DFT results

At the r2SCAN+rVV10 level, CaFI on WSeTe shows a binding energy of 12.7 meV/Å², a spacing of 3.92 Å and an interface dipole of -0.0606 eV.
At the DFT (r2SCAN) level, orthorhombic Ca5P4 (Cmce) shows an electrons per atom (filled shells, P 3p) of 4.7 and a band centre from the valence band top (filled shells, P 3p) of -2.00 eV.
According to r2SCAN+rVV10 with HSE06 band edges, Cs on Rb's site in Cs2RbGe2Br7 (C2/m) (in equilibrium with the phases into which the crystal would decompose) (remark: Its formation energy is below zero at every Fermi level, so either the crystal takes up this defect in bulk, or a competing phase that would limit it isn't listed) has a formation energy with Fermi level in mid gap of -0.17 eV.
According to r2SCAN+rVV10, hexagonal BaAgAs (P-6m2) has a field gradient Vzz (Ba) of -5.31 ×10²¹ V/m², a field gradient's asymmetry (Ba) of 0.00, a quadrupole coupling size (Ba) of 30.3 MHz, a highest NQR line (Ba) of 15.1 MHz, a field gradient Vzz (Ag) of 22.2 ×10²¹ V/m² and a field gradient's asymmetry (Ag) of 0.00.
At the r2SCAN shifted to the HSE06 gap level, NaGaS2 (I-42d) shows a refractive index at long wavelengths of 2.10, an electronic permittivity of 4.40, a refractive index at 589 nm of 2.18, a birefringence at long wavelengths of 0.056, a birefringence at 589 nm of 0.055 and a Abbe number of 19.
According to DFT (r2SCAN), orthorhombic YPtGe (Pnma) has a density of 10.19 g/cm³, an energy above competing phases of -82 meV/atom, a cohesive energy of 5.79 eV/atom and a states at Fermi level of 0.39 per eV per atom.
According to HSE06+D3(BJ), hexagonal TiSe2 (P6_3mc) ((0001) in-plane biaxial strain of +1.6%) has a lowest optical phonon at the zone centre (negative if imaginary) of 30.15 cm⁻¹.
At the DFT (r2SCAN) level, Fe7CoN2 (Fm-3m) shows a permittivity at 633 nm (ε1) of 4.7 and a permittivity at 633 nm (ε2) of 17.
According to r2SCAN+rVV10, TaNiTe5 (Cmcm) has a permittivity at 633 nm (ε1) of 2.0 and a permittivity at 633 nm (ε2) of 15.
At the hybrid DFT (HSE06) level, S_O in orthorhombic BaZnTe2O7 (Ama2) (8c (0.01, 0.14, 0.69)) shows a transition level above valence band (+2/0) of 1.39 eV and a transition level below conduction band (+2/0) of 2.19 eV.
At the r2SCAN+rVV10 level, trigonal LiHgUCl6 (P312) shows a magnetic moment of 0.00 μB/atom.
At the r2SCAN+rVV10 level, an α-V3S(100)/hexagonal WN(10-10) junction shows a work of separation of 3.37 J/m², a shortest distance across of 2.00 Å and a contact potential of -1.45 eV.
At the r2SCAN+U level, monoclinic Ag3Fe(AsO4)2 (C2/m) shows a magnetic moment of 0.00 μB/atom.
At the DFT (r2SCAN) level, orthorhombic K2YNb5O15 (Cmmm) shows a shear modulus of 89.5 GPa, a Young's modulus of 230 GPa, a Poisson ratio of 0.28, a density of 4.69 g/cm³, a hydrostatic bulk modulus of 177 GPa and a universal anisotropy index of 0.65.
At the DFT (r2SCAN) level, monoclinic Sc2Hf2C3 (C2/m) shows a states at Fermi level with spin-orbit coupling of 0.44 per eV per atom and a cohesive energy with spin-orbit coupling of 6.96 eV/atom.
According to hybrid DFT (HSE06), cubic InMo4S8 (F-43m) has a sizes of the largest moments within atomic spheres (Mo) of 0.20 μB.
At the hybrid DFT (HSE06) level, Li2VF5 (C2/c) shows a magnetic moment of 0.00 μB/atom.
According to DFT (r2SCAN), orthorhombic Li5NBr2 (Immm) (absolute temperature 300 K) has a lattice thermal conductivity (a) of 2.9 W/(m K), a lattice thermal conductivity (b) of 2.0 W/(m K) and a lattice thermal conductivity (c) of 1.8 W/(m K).
According to hybrid DFT (HSE06), V_Hf in triclinic ordered Hf0.25Ti0.75O2 (P-1) has a transition level above valence band (+2/0) of 1.12 eV and a transition level below conduction band (+2/0) of 2.94 eV.
At the r2SCAN+rVV10 level, a-P14Se86 (remark: a learned potential made the glass; its conductivities tend to be high) shows a Cahill-Pohl minimum thermal conductivity at 300 K of 0.25 W/(m K), a Cahill-Pohl minimum thermal conductivity at high temperature of 0.25 W/(m K), a longitudinal speed of sound of 2.13 km/s and a transverse speed of sound of 1.13 km/s.
At the DFT-PBEsol level, orthorhombic Fe5Co6Ga (Immm) shows a volume of 11.1 Å³/atom.
At the AM05 level, monoclinic Zr2BiAsSe2 (Cm) (remark: doubtful: it includes the strain energy of another functional's geometry) shows an energy of mixing from ZrAsSe and ZrBiSe in the Immm structure of -15.86 meV/atom.
According to r2SCAN+SOC, Sc2HfCo3 (P4/mmm) has an orbital moments (spins along c, Sc) of -0.005 μB.
According to DFT (r2SCAN), orthorhombic ordered Mg0.5Cd0.5O (Pmmn) has a static dielectric constant of 19.1.